DFT results

Within DFT (LDA), RuGe [Pm3̄m] is found to have a unit cell volume of 26.44 Å³, a number of formula units Z of 1 and a volume per atom of 13.22 Å³.
Within DFT-PBE, InB3Sb4 [Pmm2] is found to have a unit cell volume (Z = 1) of 175.6 Å³ and a volume per atom of 21.94 Å³.
HgPbSe2 [P3m1] was studied in MACE-MPA-0 (machine-learned potential), where its unit cell volume (Z = 1) equals 144.3 Å³.
ThCrB4 [Pbam] was studied in DFT (r2SCAN), where its volume of the unit cell equals 258.0 Å³ and its number of atoms in the cell equals 24.
Within DFT (r2SCAN), SrCs₂GeO₄ [Pmn2₁] is found to have a unit-cell volume of 357.4 Å³ and a number of atoms in the cell of 16.
HgAg₄Cl₇ [P1̄] was studied in r²SCAN+rVV10, where its cell volume (12 atoms) equals 274.2 Å³.
SnHfCo₂O₆ [Pba2] was studied in r²SCAN+U+rVV10, where its cell volume equals 929.6 Å³ and its number of formula units Z equals 8.
Nb₃Mg₂B₄O₃ [P3̄m1] was studied in DFT-PBE, where its volume of the unit cell equals 118.0 Å³ and its number of atoms in the cell equals 12.
Within DFT-PBEsol, Al₄PtCo₂ [Imm2] is found to have a volume of the unit cell (Z = 2) of 184.6 Å³ and a volume per atom of 13.19 Å³.
NaAsSeS [Cc] was studied in r²SCAN+rVV10, where its volume of the unit cell (Z = 4) equals 387.4 Å³ and its volume per atom equals 24.21 Å³.
Within PBE+U, CrMn₂O₄ [Cc] is found to have a volume of the unit cell of 321.7 Å³ and a number of atoms in the cell of 28.
AlIn₂BSb₄ [P4̄2m] was studied in PET-MAD-S 1.6 (machine-learned potential), where its volume of the unit cell (8 atoms) equals 228.6 Å³.